| Formula | Symmetry | System | Theory | Remark | Result |
|---|---|---|---|---|---|
| orthorhombic Ta2Nb2FePt | Cmmm, no. 65 | superlattice with 2/2 periodicity | PBEsol | - | energy of formation -0.27 eV/atom |
| tetragonal Tl3CoBr5 | I4/mcm, no. 140 | - | r²SCAN+U+rVV10 | - | theoretical least direct gap 2.46 eV; theoretical band gap with spin-orbit coupling 2.31 eV |
| monoclinic C5H4CaN2O5 | P21/c, no. 14 | - | HSE06 | - | theoretical band gap 3.74 eV |
| Ti5Fe4Ni | P4/mmm | - | r2SCAN | - | net moment 0.14 μB/atom |
| trigonal Li4TlBr5 | P3m1, no. 156 | - | r²SCAN+rVV10 | - | theoretical band gap 2.64 eV |
| Mo3CP | Cmcm | - | r2SCAN | - | volume 12.8 Å³/atom |
| orthorhombic AuGeTe | Pca21, no. 29 | - | r2SCAN | - | interband ε2 (0.5 eV) 59; interband ε2 (0.75 eV) 35; interband ε2 (1 eV) 16; interband ε2 (1.25 eV) 25; interband ε2 (1.5 eV) 33; interband ε2 (2 eV) 26 |
| cubic Ba4Bi3MgO12 | Im-3m, no. 229 | - | r2SCAN | - | field gradient Vzz (Ba) -4.50 ×10²¹ V/m²; field gradient's asymmetry (Ba) 0.00; quadrupole coupling size (Ba) 25.7 MHz; highest NQR line (Ba) 12.8 MHz; field gradient Vzz (Bi) -28.8 ×10²¹ V/m²; field gradient's asymmetry (Bi) 0.00 |
| tetragonal FePd8 | I4/mmm, no. 139 | - | r2SCAN | - | elastic constant (C11) 292 GPa; elastic constant (C12) 106 GPa; elastic constant (C13) 161 GPa; elastic constant (C33) 233 GPa; elastic constant (C44) 93.5 GPa; elastic constant (C66) 38.5 GPa |
| tetragonal BaLaNiO4 | I4mm, no. 107 | - | PBEsol | - | lowest optical phonon at the zone centre (negative if imaginary) 100.5 cm⁻¹ |
| triclinic C12H22Cl2CoN2O12 | P-1, no. 2 | - | r²SCAN+U+rVV10 | - | mean electron mass 17.00 m_e |
| orthorhombic Pt5Al3 | Cmmm, no. 65 | - | r2SCAN | - | volume 14.6 Å³/atom |
| hexagonal Pd5AuAl3 | P63/mcm, no. 193 | - | r2SCAN | - | energy of formation -0.71 eV/atom |
| orthorhombic SrAl2SiO3N2 | P212121, no. 19 | - | r²SCAN+U ΔSCF, scaled to measurement | - | estimated energy of Ce³⁺'s lowest 4f-5d absorption 3.97 eV |
| monoclinic Y6BiSb2As3 | C2/m, no. 12 | - | r²SCAN+rVV10 | - | mean Bader basin volume (Y) 16.3 Å³; mean Bader basin volume (Bi) 41.5 Å³; mean Bader basin volume (Sb) 40.7 Å³; mean Bader basin volume (As) 35.0 Å³ |
| rhombohedral Rb2HgPaCl6 | R3, no. 146 | - | r²SCAN+rVV10 | - | mean Bader basin volume (Rb) 28.9 Å³; mean Bader basin volume (Hg) 46.2 Å³; mean Bader basin volume (Pa) 19.6 Å³; mean Bader basin volume (Cl) 35.9 Å³ |
| hexagonal TiMoN2 | P63/mmc, no. 194 | - | WC | - | density of states within about 0.2 eV of the Fermi level 0.433 states/eV per atom |
| Mg3Rh4Zn | R-3m | - | r2SCAN | - | wavelength (dip in reflectance) 500 nm; reflectance (dip in reflectance) 48 % |
| rhombohedral YGa6As7 | R3m, no. 160 | - | PBEsol | - | mean electron mass 0.04 m_e |
| orthorhombic LiNb2O5 | Cmcm, no. 63 | - | r2SCAN | - | mean Bader basin volume (Li) 3.3 Å³; mean Bader basin volume (Nb) 10.1 Å³; mean Bader basin volume (O) 15.2 Å³ |
| AlAs(001)/ScGa2 interface | - | - | r²SCAN with HSE06 band edges | this method failed its lab check | electron barrier 0.58 eV; hole barrier 1.41 eV |
| rhombohedral SrAg6F8 | R-3, no. 148 | - | r2SCAN | - | bulk over shear modulus 9.34; longitudinal sound speed 3.34 km/s; transverse sound speed 1.02 km/s; mean sound speed 1.16 km/s; Debye temperature 139 K; minimum lattice thermal conductivity 0.48 W/(m K) |
| hexagonal SrPd3AuIn | P-6m2, no. 187 | - | r2SCAN | - | plasma frequency 4.65 eV; rms Fermi velocity 7.33 ×10⁵ m/s; resistivity times mean free path 17.7 ×10⁻¹⁶ Ω m²; lowest plasma frequency 3.37 eV; highest plasma frequency 6.50 eV; resistivity times mean free path along best axis 10.3 ×10⁻¹⁶ Ω m² |
| orthorhombic Cd2HgSeTe2 | Imm2, no. 44 | - | LDA | - | energy of formation -0.32 eV/atom |